At the r²SCAN level, Sc5Pd9Si7 (P-6) shows a d_NN(Pd–Si) of 2.36 angstrom and a d_NN(Sc–Si) of 2.77 angstrom.

At the Boltzmann equation in r2SCAN, with Cu's mass set to 6.9 level, delafossite copper aluminum dioxide (R-3m, No. 166) (temperature: 300, mass of: Cu, mass: 6.9) shows an average lattice thermal conductivity at 300 K (BTE, r2SCAN) with the atomic mass of one element changed of 62.45 W m-1 K-1, a lattice thermal conductivity along the most conductive direction at 300 K (BTE, r2SCAN, atomic mass of one element changed) of 70.52 W m-1 K-1, a κ_lat along the lowest-conductivity axis (T = 300 K, BTE, r²SCAN, mass of one atomic species changed) of 58.41 W m-1 K-1, a κ_lat anisotropy ratio (max/min) at 300 K from the r2SCAN phonon BTE with mass substitution on a single element of 1.21, a direction-averaged κ_L at 300 K without isotope scattering (r2SCAN phonon BTE, modified atomic mass for one element) of 62.87 W m-1 K-1 and a mean fractional linewidth ⟨Γ/ω⟩ at T = 300 K from the phonon BTE (r2SCAN, one element assigned a different mass) of 0.69 %.

According to HSE, a Cd dopant on a Zr site (Cd_{Zr}) in amorphous Zr₀.₃₃₃₃O₀.₆₆₆₇ (avg. over sites) (remark: this method missed its lab check; a learned potential made the glass) has an unrelaxed charge transition level from E_VBM, -1 → -2 in the -1 geometry of 2.91 eV, a -1 → -2 charge transition level below the conduction band bottom, atoms fixed in the relaxed structure of charge state -1 of 2.30 eV, an unrelaxed charge transition level from E_VBM, -2 → -1 in the -2 geometry of 0.22 eV and a -2 → -1 charge transition level below the conduction band bottom, atoms fixed in the relaxed structure of charge state -2 of 4.98 eV.

At the r2SCAN+rVV10 level, Cs₄ZnO₃ (P2₁/c, No. 14) shows a bulk modulus B_0 of 28 GPa.

According to r²SCAN, NaBi₅Ta₄O₁₈ (Cm, No. 8) has a net magnetic moment μ of 0.0 μB/atom.

At the TASK level, In₃AlGa₂P₃Sb₃ (P31m, No. 157) shows a computed VBM–CBM gap of 0.8 eV.

According to r²SCAN, a neutral In-on-Y antisite defect (In_{Y}) in YCoIn₅ (P4/mmm, No. 123) (relative to the pure elements, supercell of 28 atoms) has a formation energy of 3.4 eV.

According to r²SCAN, VMoP₂ (Imm2, No. 44) has a unit-cell edge length a of 3.180 angstrom, a b lattice parameter of 3.196 angstrom, a unit-cell parameter c of 10.87 angstrom, a ρ of 6.276 g cm⁻³ and an average distance from each atom to its closest neighbor of 2.412 angstrom.

At the r²SCAN level, Sc2BiAs (P63/mmc) shows a PDOS(E_F) of scandium 3d orbitals per eV per atom of Sc of 0.33, a PDOS(E_F) of bismuth 6s orbitals per eV per atom of Bi of 0.001, a PDOS(E_F) of bismuth 6p orbitals per eV per atom of Bi of 0.16, a PDOS(E_F) of arsenic 4s orbitals per eV per atom of As of 0.001 and a PDOS(E_F) of arsenic 4p orbitals per eV per atom of As of 0.050.

According to r²SCAN, Ta2FeB2 (P4/mbm) has a ρ of 12.96 g cm⁻³, an energy relative to the most stable decomposition products of -10 meV atom⁻¹, a cohesive energy E_c of 7.31 eV atom⁻¹ and a total DOS at the Fermi energy of 0.33 per eV per atom.

According to r2SCAN+rVV10, amorphous S₆₁Ge₂₁Si₁₈ (remark: a learned potential made the glass) has a harmonic c_V at 500 K of 0.589 kJ/(kg K) and a harmonic c_V at 600 K of 0.599 kJ/(kg K).

At the r²SCAN level, Fr₂Al₂As₂O₇ (Imm2, No. 44) shows an enthalpy of formation of -2.3 eV atom⁻¹.